Compound, Symmetry, Case, Functional, Result
film of hexagonal BN(0001) on trigonal CaMg2N2(0001), -, -, r2SCAN+rVV10, work of interfacial separation 0.477 J/m²; shortest interatomic distance across the interface 1.51 Å; interface dipole potential step ΔV 0.477 eV
Ba2SrSc, "P4mm, no. 99", -, PET-MAD-S 1.6 (machine-learned potential), formation enthalpy 0.26 eV per atom
Zn2Ge2P3Sb, "C2, no. 5", "-3.6% strain along the [010] axis, no transverse cell relaxation", DFT (PBEsol), lowest zone-center optical phonon frequency (negative if imaginary) 69.02 cm^-1
film of A15 Cr3Si(110) on skutterudite CoSb3(110), -, -, r2SCAN+rVV10, shortest interatomic distance across the interface 2.57 Å; interface dipole potential step ΔV -0.311 eV